| Compound | Symmetry | System | Functional | Result | experiment |
|---|---|---|---|---|---|
| MnNi6Hg | P4/mmm | - | LDA | total magnetic moment per atom 0.54 μB per atom | - |
| monoclinic Cs₂H₆TeO₆Cl₂ | P2₁/c, monoclinic | - | r²SCAN | theoretical Eg (direct) 4.29 eV; theoretical band gap including spin-orbit coupling 4.28 eV | - |
| tetragonal Nb₇BaO₉ | P4/mmm, tetragonal | Si interstitial | r²SCAN | binding energy of an extra silicon atom to the host lattice -4.28 eV; volume occupied by a single inserted Si atom 20.3 Å3; Δμ_tot of the cell upon incorporation of a single Si atom 0.00 Bohr magnetons | - |
| C10H18N8O14U | P-1 | - | r2SCAN+rVV10 | theoretical Eg (direct) 2.22 eV; theoretical band gap including spin-orbit coupling 2.03 eV | - |
| triclinic Cr₃AlLi₄O₈ | P1̄, triclinic | - | r2SCAN+U | electron effective mass at 10° from the c axis 4.2 m_e; electron effective mass at 10° from the normal to the bc plane 5.7 m_e; effective electron mass at 7° to the b* axis 29 m_e | - |
| trigonal SiO₂(011̄1) deposited on sillenite Bi₁₂GeO₂₀(100) | - | - | r2SCAN+rVV10 with HSE06 band edges | valence-band offset (film minus the substrate) -1.37 eV | - |
| tetragonal GaZnRh₂ | P4/mmm, tetragonal | - | r²SCAN | ΔEf -0.66 eV per atom | - |
| MgIn2S4 | Imma | - | r²SCAN | E_coh 3.65 eV per atom | - |
| rhombohedral MnBa₂B₆O₁₂ | R3̄, rhombohedral | - | r2SCAN+U | percent change in lattice parameter a per 1% change in volume 0.16; per cent change in c-axis length for a unit-cell volume change of 1 per cent 0.68 | - |
| Pt3Al | Pm-3m | +0.8% biaxial strain in the (110) plane | HISS+SOC | theoretical band gap 0.00 eV | - |
| trigonal CTGS (Ca₃Ga₃TaSi₂O₁₄) | P321, trigonal | - | r²SCAN | shear modulus of elasticity 41.0 GPa; modulus of elasticity 110 GPa; ν 0.34; density ρ 4.63 g/cc; incompressibility K 111 GPa; elastic anisotropy index Aᵁ 0.34 | density 4.63 g/cm³ (langasite type, single crystal, 298 K) |
| orthorhombic Sn₂Sc | Cmmm, orthorhombic | - | r²SCAN | unscreened Drude ħω_p 4.52 eV; smallest principal Drude plasma energy ħω_p 4.06 eV; position of the lowest plasmon resonance 14.28 eV; Q_LSP (−ε′/ε″) at 633 nm 0.07; solar absorptance αs (opaque) 37 %; T_vis of a 10 nm film 17 % | - |
| tetragonal RuFeLa₂Ge₂ | P4̄m2, tetragonal | 1/1 SL | PBEsol | D(E) averaged from about 0.4 eV below to about 0.4 eV above EF 0.847 states/eV per atom; arithmetic mean of the Voigt and Reuss shear moduli 36.37 GPa; Young's modulus (Voigt–Reuss–Hill average) 94.28 GPa; Γ-point frequency of the computational cell's topmost phonon branch 270.4 cm^-1; νH 0.296; polycrystalline longitudinal sound velocity 4.019 km s⁻¹ | - |
| triclinic CrY₆Si₂S₁₄ | P1, triclinic | - | r²SCAN | E_hull 0.0 meV atom⁻¹; cohesion energy 5.29 eV per atom; density ρ 3.80 g/cc | - |
| tetragonal Fe₂YGe₂ | I4/mmm, tetragonal | - | r²SCAN | total magnetic moment per atom 1.06 μB per atom | - |
| hexagonal Hf₂S(0001) grown on hexagonal WN(101̄0) | - | - | r2SCAN+rVV10 | W_sep 4.73 J m-2; minimum distance across the interface d_min 2.06 angstrom; Φ(film) − Φ(substrate) -0.60 eV | - |